Calculated properties

[Ziman's formula (on r2SCAN's electron-phonon coupling, with PBEsol's spin-orbit correction)] TaMo2B2 in P4/mbm, tetragonal: temperature coefficient of the phonon-limited resistivity at room temperature (r2SCAN, with any spin-orbit correction) = 0.393 % per K
[Ziman's formula (on r2SCAN's electron-phonon coupling, with PBEsol's spin-orbit correction)] AuSb in P63/mmc, hexagonal, spin-orbit: if heavy: temperature coefficient of the phonon-limited resistivity at room temperature (r2SCAN, with any spin-orbit correction) = 0.340 % per K
[Ziman's formula (on r2SCAN's electron-phonon coupling, with PBEsol's spin-orbit correction)] TiW3 in Fm-3m, cubic: temperature coefficient of the phonon-limited resistivity at room temperature (r2SCAN, with any spin-orbit correction) = 0.376 % per K
[Ziman's formula (on r2SCAN's electron-phonon coupling, with PBEsol's spin-orbit correction)] Ti2Ta3Mo4 in P-3m1, trigonal: temperature coefficient of the phonon-limited resistivity at room temperature (r2SCAN, with any spin-orbit correction) = 0.368 % per K
[Ziman's formula (on r2SCAN's electron-phonon coupling, with PBEsol's spin-orbit correction)] HfZrN2 in P4/mmm: temperature coefficient of the phonon-limited resistivity at room temperature (r2SCAN, with any spin-orbit correction) = 0.411 % per K
[Ziman's formula (on r2SCAN's electron-phonon coupling, with PBEsol's spin-orbit correction)] ScTeS in Cmcm, orthorhombic: temperature coefficient of the phonon-limited resistivity at room temperature (r2SCAN, with any spin-orbit correction) = 0.365 % per K